Crystal  Symmetry  Theory  Remark  Result
Li2Ir  P-3m1, no. 164  r2SCAN meta-GGA  -  conventional cell volume (Z = 1) 43.44 Å³
Na2ZnPb  Cmcm  r²SCAN+rVV10  -  cell volume V (16 atoms) 423.4 Å³; volume per atom 26.46 Å³
Cd2AsBr  P3m1, no. 156  PET-MAD-S 1.6 (machine-learned potential)  -  volume of the conventional unit cell 124.9 Å³; number of atoms in the cell 4
Li2Nb4O11  R-3c, no. 167  HSE06 hybrid DFT  -  unit-cell volume (hexagonal axes) 1214 Å³; number of formula units Z 6; volume per atom 11.90 Å³
CaLaGeSn  C2, no. 5  r²SCAN+D3(BJ)  -  volume of the conventional unit cell (Z = 2) 225.1 Å³
Ga2Al2GeSb2Te  C2, no. 5  r²SCAN+rVV10  -  unit cell volume 442.1 Å³; number of atoms in the cell 16
BaSrPt2As2  P-3m1  SCAN+rVV10  -  conventional cell volume (6 atoms) 145.3 Å³; volume per atom 24.22 Å³
Sc5CuSe6S2  R3m, no. 160  PET-MAD-S 1.6 (machine-learned potential)  -  cell volume (hexagonal axes) 987.1 Å³; number of atoms in the cell 42; volume per atom 23.50 Å³
FeSi-type ReSi  -  HSE06 hybrid DFT  -  volume of the conventional unit cell 107.4 Å³; number of formula units Z 4
C4H10Se  P1  rVV10  -  cell volume V (30 atoms) 277.3 Å³
Cd3ZnSTeSe2  Amm2, no. 38  DFT (PBEsol)  -  volume of the conventional unit cell 435.3 Å³; number of formula units Z 2
Sc2Mo2C3  C2/m, no. 12  r2SCAN meta-GGA  -  unit cell volume 183.0 Å³; number of atoms in the cell 14; volume per atom 13.07 Å³
LaOs3Si2  P6/mmm, no. 191  DFT (PBEsol)  -  cell volume V 99.83 Å³; number of formula units Z 1
SrO2  C2/c, no. 15  r2SCAN meta-GGA  -  volume of the conventional unit cell 179.8 Å³; number of formula units Z 4
Al3Cu3SeS5  P31m  DFT (PBEsol)  -  unit cell volume 198.9 Å³; number of formula units Z 1
CaRhZn5  P4/mmm, no. 123  SevenNet-l3i5 (machine-learned potential)  -  conventional cell volume (7 atoms) 133.1 Å³
ordered Sn0.5Ge2.5N4  I-4, no. 82  DFT (PBE)  -  unit cell volume (28 atoms) 344.7 Å³
ordered Si0.5Sn0.5  P-3m1, no. 164  GFN1-xTB (tight binding)  -  volume of the conventional unit cell (4 atoms) 105.5 Å³
half-Heusler TiPtGe  F-43m, no. 216  DFT (PBEsol)  -  volume of the conventional unit cell 207.5 Å³; number of atoms in the cell 12
ReNi4  I4/m, no. 87  MACE-MPA-0 (machine-learned potential)  -  volume of the conventional unit cell 116.9 Å³; number of atoms in the cell 10; volume per atom 11.69 Å³
cubic Laves phase HfZn2  -  r2SCAN meta-GGA  -  unit-cell volume (24 atoms) 386.9 Å³
SrCu3Ge4O12  Im-3, no. 204  vdW-DF2  -  volume of the unit cell (Z = 2) 427.2 Å³
Ga2B2N3P  Pmm2, no. 25  PBE+D3(BJ)  -  conventional cell volume (Z = 1) 88.35 Å³
DyPdGa  Pnma, no. 62  r2SCAN meta-GGA  -  cell volume V 232.6 Å³; number of atoms in the cell 12
Pt3Si  Pnma  r2SCAN meta-GGA  -  volume of the conventional unit cell (Z = 4) 237.3 Å³
half-Heusler MnCuSb  -  r2SCAN meta-GGA  not the ground state  unit cell volume 225.9 Å³; number of formula units Z 4
FeGa2Se4  I-4, no. 82  PET-OMat-S (machine-learned potential)  -  unit cell volume (Z = 2) 349.6 Å³
ordered YSc0.5Ga0.5N2  C2, no. 5  r2SCAN meta-GGA  -  cell volume (32 atoms) 410.9 Å³; volume per atom 12.84 Å³
CoPtGe2  P21/m  r2SCAN meta-GGA  -  volume of the conventional unit cell (Z = 2) 116.7 Å³
PdHgS2  P3m1, no. 156  MACE-MPA-0 (machine-learned potential)  -  cell volume V 84.87 Å³; number of atoms in the cell 4; volume per atom 21.22 Å³
ZnHgSe2  P-6m2  PBE+D3(BJ)  -  cell volume 211.2 Å³; number of atoms in the cell 8
FeNbO2F4  Pc, no. 7  r²SCAN+U+rVV10  -  unit cell volume (Z = 2) 207.0 Å³